DFT results

Zr₉VO₂₀ [#1] by r²SCAN+U => unit-cell volume (Z = 1) 348.0 Å³
GaAl2B2P5 [Imm2] by DFT-r2SCAN => unit-cell volume (Z = 2) 330.8 Å³
Au4Ag [I4/mmm] by DFT-PBEsol => unit-cell volume 169.1 Å³, number of atoms in the cell 10
C₁₀H₈I₂N₂Pt [#15] by rVV10 => unit-cell volume 1180 Å³, number of atoms in the cell 92
RbMgSb [#129] by rSCAN => unit-cell volume (Z = 2) 204.6 Å³
Na5InBr6 [C2/m] by r²SCAN+rVV10 => unit-cell volume 660.2 Å³, number of atoms in the cell 24
AuPd₃ [#65] by MS0 => unit-cell volume (8 atoms) 120.8 Å³
chalcopyrite BeCN₂ [#122] by DFT-HSE06 => unit-cell volume 96.32 Å³, number of atoms in the cell 16, volume per atom 6.020 Å³
KAgAcScSe4 [P2/m] by DFT-r2SCAN => unit-cell volume (8 atoms) 220.0 Å³
Ba8Bi3SbBr4 [R-3m] by r²SCAN+rVV10 => unit-cell volume (hexagonal axes) 2022 Å³, number of atoms in the cell 48
Co₂Pd₂SiGe [#156] by DFT-PBE => unit-cell volume 81.65 Å³, number of atoms in the cell 6
InHf₂S₄ [#166] by DFT-r2SCAN => unit-cell volume (hexagonal axes, Z = 6) 1055 Å³
SbB₂N₃ [#12] by rev-vdW-DF2 => unit-cell volume 298.8 Å³, number of formula units Z 4
KO₃Cl phase II [#160] by DFT-PBEsol => unit-cell volume (hexagonal axes) 243.8 Å³, number of atoms in the cell 15, volume per atom 16.26 Å³
VO [#189] by DFT-r2SCAN (remark: doubtful: the run may have ended in a false, metastable or unconverged electronic or spin state) => unit-cell volume 58.48 Å³, number of atoms in the cell 6
Ca3Cu4Si [Cmcm] by DFT-r2SCAN => unit-cell volume 627.5 Å³, number of formula units Z 4, volume per atom 19.61 Å³
PdCu₅ [#65] by DFT-r2SCAN => unit-cell volume (12 atoms) 144.8 Å³
YB₆ [#221] by DFT-PBEsol => unit-cell volume (7 atoms) 67.70 Å³, volume per atom 9.672 Å³
Al₃NAs₂ [#119] by DFT-r2SCAN => unit-cell volume 212.5 Å³, number of atoms in the cell 12, volume per atom 17.71 Å³
Rb2Tl2HgMn5Te8 [Pccm] by r²SCAN+rVV10 => unit-cell volume (Z = 2) 1152 Å³
antiperovskite Sc₃InN [#221] by DFT-PBEsol => unit-cell volume 86.10 Å³, number of formula units Z 1, volume per atom 17.22 Å³
Ga₄ScAlN₆ [#8] by r²SCAN+D3(BJ) => unit-cell volume (24 atoms) 277.9 Å³
CoRu3 [R-3m] by MACE-MPA-0 (machine-learned potential) => unit-cell volume (hexagonal axes) 160.2 Å³, number of formula units Z 3
InAlPSb [#160] by SOGGA => unit-cell volume (hexagonal axes) 645.3 Å³, number of atoms in the cell 24, volume per atom 26.89 Å³
KF [#225] by MACE-MPA-0 (a learned potential that was trained on PBE), at its own relaxed structure and not DFT's => unit-cell volume 159.4 Å³, number of atoms in the cell 8
D022 TaAl₃ [#139] by DFT-PBEsol => unit-cell volume 124.6 Å³, number of atoms in the cell 8, volume per atom 15.58 Å³
Hg₂CdSTe₂ [#119] by Stillinger-Weber (force field) => unit-cell volume (12 atoms) 368.0 Å³
YScTaNbO₈ [#3] by DFT-PBEsol => unit-cell volume (Z = 1) 142.5 Å³, volume per atom 11.87 Å³
WMo2 [P-3m1] by PET-OMat-S (machine-learned potential) => unit-cell volume 47.75 Å³, number of atoms in the cell 3, volume per atom 15.92 Å³
tetragonal BaTiO₃ [#99] by PET-OMAD-S (machine-learned potential) => unit-cell volume 63.70 Å³, number of atoms in the cell 5
MoPt₂Ni [#123] by DFT-HSE06 => unit-cell volume (Z = 1) 55.69 Å³
Lu₃Au₃Sb₄ [#220] by DFT-r2SCAN => unit-cell volume 939.2 Å³, number of atoms in the cell 40